When Zn₉Se₈Cl₂ (Pm, monoclinic) is calculated with r²SCAN+rVV10, the density is 4.90 g/cm³, the energy above competing phases is 34 meV/atom and the cohesive energy is 2.96 eV/atom.
We ran r²SCAN on RhAsO4 (I41md) and found that its density is 6.70 g/cm³.
We ran r²SCAN+rVV10 on a-Ge–Ta–O (15.4 at.% Ge, 15.4 at.% Ta and 69.2 at.% O) (remark: a learned potential made the glass) and found that its density is 5.81 g/cm³.
We ran r²SCAN+rVV10 on tin diselenide (I-42d, tetragonal) and found that its density is 5.03 g/cm³, its energy above competing phases is 67 meV/atom and its cohesive energy is 3.33 eV/atom. In the lab, SnSe2 (P-3m1) shows a cohesive energy of 3.03 eV per atom (heats of formation). In the lab, SnSe2 (trigonal, P-3m1) shows a density of 6.01 g/cm³.
When Bi₅Sn₂Ba₄ (I4/mmm, tetragonal) is calculated with r²SCAN, the density is 6.83 g/cm³, the energy above competing phases is 186 meV/atom, the cohesive energy is 3.02 eV/atom and the states at Fermi level is 0.57 per eV per atom.
We ran r²SCAN on MoNbAs₂S₄ (P-1, triclinic) and found that its density is 4.59 g/cm³, its energy above competing phases is 20 meV/atom, its cohesive energy is 4.50 eV/atom and its states at Fermi level is 0.34 per eV per atom.
We ran r²SCAN+rVV10 on a-In–Zn–Sn–O (15.7 at.% In, 12.9 at.% Zn, 11.7 at.% Sn and 59.8 at.% O) (remark: a learned potential made the glass) and found that its density is 6.46 g/cm³.
We ran r²SCAN on TiLu₂O₅ (Cmcm, orthorhombic) and found that its density is 7.15 g/cm³, its energy above competing phases is 64 meV/atom and its cohesive energy is 7.08 eV/atom.
We ran r²SCAN+rVV10 on La3SbS6 (Cmc21) and found that its density is 4.48 g/cm³, its energy above competing phases is 49 meV/atom and its cohesive energy is 5.33 eV/atom.
When CdGa4As4S (I-4) is calculated with r²SCAN+rVV10, the density is 5.21 g/cm³, the energy above competing phases is 88 meV/atom and the cohesive energy is 3.30 eV/atom.
When YCu4Co3O12 (Im-3) is calculated with r²SCAN+U, the density is 6.22 g/cm³.
When a-In–Zn–O (32.3 at.% In, 9.6 at.% Zn and 58.1 at.% O) is calculated with r²SCAN+rVV10 (remark: a learned potential made the glass), the density is 6.67 g/cm³.
We ran HSE on HfHgF₆ (Fm-3m, cubic) and found that its density is 5.176 g/cm³, its mean distance to the nearest neighbour is 2.029 Å, its lattice constant a is 8.585 Å and its mean distance from the Hg site to its 6 nearest neighbours is 2.303 Å.
When Pt₃Mo₈Ti₁₁Sc₂B₂₄ (Pmmm, orthorhombic) is calculated with r²SCAN, the density is 7.39 g/cm³, the energy above competing phases is 26 meV/atom, the cohesive energy is 6.56 eV/atom and the states at Fermi level is 0.31 per eV per atom.
We ran r²SCAN on Co₈Fe (I4/mmm, tetragonal) and found that its density is 8.94 g/cm³, its cohesive energy is 4.70 eV/atom and its states at Fermi level is 0.71 per eV per atom.
When HfNiGe (P63mc) is calculated with r²SCAN, the density is 11.06 g/cm³, the mean distance to the nearest neighbour is 2.488 Å, the lattice constant a is 4.071 Å, the lattice constant c is 6.481 Å and the mean distance from the Hf site to its 14 nearest neighbours is 2.926 Å.
When TlNiY (Pmma, orthorhombic) is calculated with r²SCAN, the density is 9.45 g/cm³, the energy above competing phases is 24 meV/atom, the cohesive energy is 3.99 eV/atom and the states at Fermi level is 0.71 per eV per atom.
We ran r²SCAN+rVV10 on a-Si–La–Sr–O–N (33.9 at.% Si, 5.4 at.% La, 2.1 at.% Sr, 19.9 at.% O and 38.7 at.% N) (remark: a learned potential made the glass) and found that its density is 3.569 g/cm³, its Young's modulus is 144.829 GPa, its mean coordination of the cations is 4.504, its mean bond length is 1.960 Å and its formation energy is -1.796 eV/atom.
When W2RuSi3 (Pnma) is calculated with r²SCAN, the density is 10.58 g/cm³, the energy above competing phases is 165 meV/atom, the cohesive energy is 6.25 eV/atom and the states at Fermi level is 0.71 per eV per atom.
We ran r²SCAN+rVV10 on Sc₁₀Cu₄Tl₅S₂₀ (Cmcm, orthorhombic) and found that its density is 4.93 g/cm³, its energy above competing phases is 29 meV/atom, its cohesive energy is 4.94 eV/atom and its states at Fermi level is 0.14 per eV per atom.
We ran r²SCAN on dicobalt germanide (P4/nmm, tetragonal) and found that its density is 8.61 g/cm³. As measured, Co2Ge (hexagonal, P63/mmc) has a density of 8.91 g/cm³ (theoretical).
We ran OFR2 on GaFe (P4/mmm, tetragonal) and found that its density is 8.23 g/cm³ and its states at Fermi level is 0.21 per eV per atom.
When a-InGeSe (atomic ratio In:Ge:Se = 5:8:87) is calculated with r²SCAN+rVV10 (remark: a learned potential made the glass), the density is 4.346 g/cm³, the Young's modulus is 14.481 GPa, the mean coordination is 2.308, the mean bond length is 2.416 Å and the formation energy is -0.051 eV/atom.
We ran r²SCAN+rVV10 on Al4GeSb2Te (I-42m) and found that its density is 4.11 g/cm³, its energy above competing phases is 5 meV/atom and its cohesive energy is 3.63 eV/atom.